First-principles data

crystal	symmetry	case	functional	result
CuBS$_2$	No. 122	S$_\text{B}$ defect, in the growth that favours it most	r2SCAN with HSE06 band edges	formation energy at the VBM for charge state -1 5.35 eV; formation energy at the VBM for charge state -2 7.38 eV; formation energy at the VBM for charge state -3 9.91 eV
LaPS$_4$	No. 142	Y$_\text{La}$ defect, site 8a at 0 0.25 0.38, in the growth that favours it most	r2SCAN+rVV10 with HSE06 band edges	formation energy at the VBM for charge state 0 0.04 eV